## SiAs in I4mm, on the lattice of GeAs
PBEsol results
lowest optical phonon frequency at Γ (imaginary shown as negative): 179.0 cm-1
e-ph resistivity at room temperature (I ∥ ab): 6.652 μΩ cm
c-axis electron-phonon resistivity at room temperature: 44.65 μΩ cm
EPC constant λ: 0.435
average distance an electron travels between collisions at room temperature: 12.87 nm

## La2Pd4Ga3Si in P-4m2
PBEsol results
remark: without LO-TO splitting
highest optical phonon frequency at Γ: 281 cm-1

## half-Heusler VRuSb, O on the Sb site (O_Sb), in the growth that favours it most
r2SCAN with HSE06 band edges results
energy of formation for net charge +1 with the electron chemical potential at the VBM: 5.68 eV

## Ce2AsON in P3m1
r2SCAN results
m_e* in the ab plane: 11 m₀
electron effective mass along c: 5.5 m₀